compound  space group  theory  result
Pb3Zn2S3Se2  R3m, no. 160  DFT (PBE)  volume of the unit cell (hexagonal axes, Z = 3) 796.5 Å³
W3NbMo2Pt2  I2_12_12_1, no. 24  PET-OMAD-S (machine-learned potential)  unit-cell volume (Z = 4) 496.8 Å³
CsSnI3  Pnma  DFT (PBE)  cell volume V 946.0 Å³; number of atoms in the cell 20
HfSn2S6  R-3  rVV10  unit cell volume (hexagonal axes) 638.1 Å³; number of formula units Z 3
AuTe2I  Pmma  r²SCAN+rVV10  cell volume V (Z = 2) 247.8 Å³
RbMgP  P4/nmm, no. 129  r2SCAN meta-GGA  unit cell volume (Z = 2) 160.3 Å³; volume per atom 26.71 Å³
Ga5N4As  R3m, no. 160  GFN1-xTB (tight binding)  volume of the conventional unit cell (hexagonal axes, Z = 3) 450.6 Å³
RbCuC2  P42/mmc  MS-PBEl  unit-cell volume (Z = 2) 214.5 Å³